Computed values

Ba₃Mn₂O₈ (barium manganate(V)) (space group R3̄m, no. 166)
functional: r²SCAN+U
vib. entropy (50 K): 40 J/(mol K)
vib. entropy (100 K): 117 J/(mol K)
vib. entropy (200 K): 246 J/(mol K)
vib. entropy (298 K): 341 J/(mol K)
vib. entropy (600 K): 538 J/(mol K)
vib. entropy (1000 K): 697 J/(mol K)

Cs₃MnI₅ (space group I4/mcm, no. 140)
functional: r²SCAN+U+rVV10
vib. entropy (50 K): 158.4 J/(mol K)
vib. entropy (100 K): 288.0 J/(mol K)
vib. entropy (200 K): 434.7 J/(mol K)
vib. entropy (298 K): 522.0 J/(mol K)
vib. entropy (600 K): 678.6 J/(mol K)
vib. entropy (1000 K): 792.9 J/(mol K)

ordered Mg₂Ge₀.₅Si₀.₅ (space group P4/mmm, no. 123)
functional: r²SCAN
vib. entropy (50 K): 3.9 J/(mol K)
vib. entropy (100 K): 20.1 J/(mol K)
vib. entropy (200 K): 54.9 J/(mol K)
vib. entropy (298 K): 80.7 J/(mol K)
vib. entropy (600 K): 130.5 J/(mol K)
vib. entropy (1000 K): 168.3 J/(mol K)

Y3ONS2 (space group C2/m)
functional: r²SCAN
vib. entropy (50 K): 10.5 J/(mol K)
vib. entropy (100 K): 43.4 J/(mol K)
vib. entropy (200 K): 114.1 J/(mol K)
vib. entropy (298 K): 169.4 J/(mol K)
vib. entropy (600 K): 281.4 J/(mol K)
vib. entropy (1000 K): 368.2 J/(mol K)

RbPd2O3 (space group R-3m)
functional: r²SCAN
vib. entropy (50 K): 16.2 J/(mol K)
vib. entropy (100 K): 45.6 J/(mol K)
vib. entropy (200 K): 98.4 J/(mol K)
vib. entropy (298 K): 141.6 J/(mol K)
vib. entropy (600 K): 234.0 J/(mol K)
vib. entropy (1000 K): 307.2 J/(mol K)

RbMoBr₆ (space group C2/c, no. 15)
functional: r²SCAN+U+rVV10
vib. entropy (50 K): 84.0 J/(mol K)
vib. entropy (100 K): 176.8 J/(mol K)
vib. entropy (200 K): 297.6 J/(mol K)
vib. entropy (298 K): 373.6 J/(mol K)
vib. entropy (600 K): 511.2 J/(mol K)
vib. entropy (1000 K): 612.8 J/(mol K)

RuC4O4F6 (space group P-1)
functional: r²SCAN+rVV10
vib. entropy (50 K): 40 J/(mol K)
vib. entropy (100 K): 94 J/(mol K)
vib. entropy (200 K): 190 J/(mol K)
vib. entropy (298 K): 270 J/(mol K)
vib. entropy (600 K): 456 J/(mol K)
vib. entropy (1000 K): 622 J/(mol K)

Ca2Mn2O2SeS (space group Cm)
functional: r²SCAN
vib. entropy (50 K): 19.2 J/(mol K)
vib. entropy (100 K): 67.2 J/(mol K)
vib. entropy (200 K): 156.0 J/(mol K)
vib. entropy (298 K): 221.6 J/(mol K)
vib. entropy (600 K): 352.0 J/(mol K)
vib. entropy (1000 K): 452.0 J/(mol K)

Sm₂SnS₅ (space group Pbam, no. 55)
functional: r²SCAN
vib. entropy (50 K): 24.0 J/(mol K)
vib. entropy (100 K): 78.4 J/(mol K)
vib. entropy (200 K): 177.6 J/(mol K)
vib. entropy (298 K): 248.0 J/(mol K)
vib. entropy (600 K): 381.6 J/(mol K)
vib. entropy (1000 K): 481.6 J/(mol K)

ZrCuSiAs-type LaMnAsO (space group P4/nmm)
functional: r²SCAN
vib. entropy (50 K): 11.2 J/(mol K)
vib. entropy (100 K): 38.8 J/(mol K)
vib. entropy (200 K): 86.8 J/(mol K)
vib. entropy (298 K): 121.2 J/(mol K)
vib. entropy (600 K): 187.2 J/(mol K)
vib. entropy (1000 K): 237.2 J/(mol K)

NH₄(HF)₃F (space group R3c, no. 161)
functional: r²SCAN+rVV10
vib. entropy (50 K): 26 J/(mol K)
vib. entropy (100 K): 68 J/(mol K)
vib. entropy (200 K): 138 J/(mol K)
vib. entropy (298 K): 192 J/(mol K)
vib. entropy (600 K): 310 J/(mol K)
vib. entropy (1000 K): 419 J/(mol K)

AgMoO3F (space group P21/m)
functional: r²SCAN
vib. entropy (50 K): 19.8 J/(mol K)
vib. entropy (100 K): 53.4 J/(mol K)
vib. entropy (200 K): 111.0 J/(mol K)
vib. entropy (298 K): 155.4 J/(mol K)
vib. entropy (600 K): 246.6 J/(mol K)
vib. entropy (1000 K): 319.2 J/(mol K)

Ag₂CdSiSeS₃ (space group Cm, no. 8)
functional: r²SCAN
vib. entropy (50 K): 60.8 J/(mol K)
vib. entropy (100 K): 126.4 J/(mol K)
vib. entropy (200 K): 225.6 J/(mol K)
vib. entropy (298 K): 295.2 J/(mol K)
vib. entropy (600 K): 427.2 J/(mol K)
vib. entropy (1000 K): 527.2 J/(mol K)

U4FeGa12 (space group Im-3m)
functional: r²SCAN
vib. entropy (50 K): 66 J/(mol K)
vib. entropy (100 K): 226 J/(mol K)
vib. entropy (200 K): 471 J/(mol K)
vib. entropy (298 K): 631 J/(mol K)
vib. entropy (600 K): 920 J/(mol K)
vib. entropy (1000 K): 1136 J/(mol K)

Li2PdO2 (space group Immm)
functional: r²SCAN
vib. entropy (50 K): 4.0 J/(mol K)
vib. entropy (100 K): 17.0 J/(mol K)
vib. entropy (200 K): 51.0 J/(mol K)
vib. entropy (298 K): 84.0 J/(mol K)
vib. entropy (600 K): 158.5 J/(mol K)
vib. entropy (1000 K): 219.0 J/(mol K)

BiZnO₃ (space group R3, no. 146)
functional: r²SCAN
vib. entropy (50 K): 12.5 J/(mol K)
vib. entropy (100 K): 38.5 J/(mol K)
vib. entropy (200 K): 88.0 J/(mol K)
vib. entropy (298 K): 127.0 J/(mol K)
vib. entropy (600 K): 206.0 J/(mol K)
vib. entropy (1000 K): 268.0 J/(mol K)

Y₂MnPdO₆ (space group P2₁/c, no. 14)
functional: r²SCAN+U
vib. entropy (50 K): 10 J/(mol K)
vib. entropy (100 K): 45 J/(mol K)
vib. entropy (200 K): 127 J/(mol K)
vib. entropy (298 K): 199 J/(mol K)
vib. entropy (600 K): 352 J/(mol K)
vib. entropy (1000 K): 475 J/(mol K)

SrZnPdF₆ (space group P312, no. 149)
functional: r²SCAN
vib. entropy (50 K): 26.1 J/(mol K)
vib. entropy (100 K): 80.1 J/(mol K)
vib. entropy (200 K): 179.1 J/(mol K)
vib. entropy (298 K): 254.7 J/(mol K)
vib. entropy (600 K): 401.4 J/(mol K)
vib. entropy (1000 K): 513.9 J/(mol K)

BaMgMnS₃ (space group Cmcm, no. 63)
functional: r²SCAN
vib. entropy (50 K): 21.0 J/(mol K)
vib. entropy (100 K): 65.4 J/(mol K)
vib. entropy (200 K): 141.0 J/(mol K)
vib. entropy (298 K): 194.4 J/(mol K)
vib. entropy (600 K): 294.6 J/(mol K)
vib. entropy (1000 K): 370.2 J/(mol K)

Ta₄Rh₅Sb₅ (space group I4̄, no. 82)
functional: r²SCAN
vib. entropy (50 K): 41 J/(mol K)
vib. entropy (100 K): 151 J/(mol K)
vib. entropy (200 K): 342 J/(mol K)
vib. entropy (298 K): 469 J/(mol K)
vib. entropy (600 K): 706 J/(mol K)
vib. entropy (1000 K): 883 J/(mol K)

BaTb2O4 (space group Pnma)
functional: r²SCAN
vib. entropy (50 K): 16.1 J/(mol K)
vib. entropy (100 K): 53.2 J/(mol K)
vib. entropy (200 K): 123.9 J/(mol K)
vib. entropy (298 K): 179.9 J/(mol K)
vib. entropy (600 K): 291.9 J/(mol K)
vib. entropy (1000 K): 378.7 J/(mol K)

double perovskite CaMnTi₂O₆ (space group P4₂mc, no. 105)
functional: r²SCAN+U
vib. entropy (50 K): 7 J/(mol K)
vib. entropy (100 K): 38 J/(mol K)
vib. entropy (200 K): 115 J/(mol K)
vib. entropy (298 K): 185 J/(mol K)
vib. entropy (600 K): 336 J/(mol K)
vib. entropy (1000 K): 458 J/(mol K)

PdSe₂ (palladium diselenide) (space group Pa3̄, no. 205)
functional: r²SCAN
vib. entropy (50 K): 14.7 J/(mol K)
vib. entropy (100 K): 44.7 J/(mol K)
vib. entropy (200 K): 88.5 J/(mol K)
vib. entropy (298 K): 116.7 J/(mol K)
vib. entropy (600 K): 168.0 J/(mol K)
vib. entropy (1000 K): 206.1 J/(mol K)

YPd₂O₄ (space group I4₁/a, no. 88)
functional: r²SCAN
vib. entropy (50 K): 8.4 J/(mol K)
vib. entropy (100 K): 33.6 J/(mol K)
vib. entropy (200 K): 88.9 J/(mol K)
vib. entropy (298 K): 137.2 J/(mol K)
vib. entropy (600 K): 242.9 J/(mol K)
vib. entropy (1000 K): 328.3 J/(mol K)